{"formula": "La5NiAg2", "sg": "Pbam", "xc": "DFT (r2SCAN)", "electrons per atom (filled shells, La 5d)": 2.3, "band centre from the Fermi level (filled shells, La 5d) [eV]": -1.34, "electrons per atom (filled shells, La 4f)": 0.1, "band centre from the Fermi level (filled shells, La 4f) [eV]": -1.28, "electrons per atom (filled shells, Ni 3d)": 8.8, "band centre from the Fermi level (filled shells, Ni 3d) [eV]": -2.48}